Computed values

compound; space group; functional; result
RbNp(SO4)2; P21/c; r2SCAN+U; unit cell volume (48 atoms) 694.1 Å³
CrMoAl8 intermetallic; C2/m, #12; PBEsol; unit cell volume (Z = 2) 295.2 Å³